Simulation summary

r2SCAN, on the structure from HSEsol gives Tl3TaSe4 (I-43m) an ion-clamped dielectric constant from the r2SCAN meta-GGA of 7.31.